Computed values

When a H interstitial (H(i)) in indium monochloride in Cmcm is calculated with the study of a defect in HSE06 (with r²SCAN+rVV10's lattice and size correction), the HSE06 donor charge transition level below the conduction band minimum is 0.76 eV, the HSE06 defect acceptor level above the VBM is 0.68 eV, the HSE06-calculated depth ΔE of the deepest defect level from the closer of E_c and E_v is 0.68 eV and the HSE06 formation energy of H_i⁺ at the VBM (H2 gas reference) is 0.98 eV.

We ran the study of a defect in HSE06 (on r²SCAN's structures) on a Ca atom occupying a La lattice site (Ca(La)) in Ir2La2BaH12Te in C2/m and found that its HSE06 donor charge transition level below the conduction band minimum is 2.28 eV, its HSE06 defect acceptor level above the VBM is 0.10 eV and its HSE06-calculated depth ΔE of the deepest defect level from the closer of E_c and E_v is 0.10 eV.

We ran the study of a defect in HSE06 (with r²SCAN's lattice and size correction) on a Br atom occupying an O lattice site (Br(O)) in WSc6O12 in R-3 and found that its HSE06 donor charge transition level below the conduction band minimum is 0.94 eV and its HSE06-calculated depth ΔE of the deepest defect level from the closer of E_c and E_v is 0.94 eV.

When an O monovacancy (V(O)) in CdMgO2 in Pna2_1 is calculated with the study of a defect in HSE06 (with r²SCAN's lattice and size correction), the HSE06 donor charge transition level below the conduction band minimum is 0.96 eV and the HSE06 energy separation between the deepest anion vacancy level and the nearer band edge is 0.96 eV.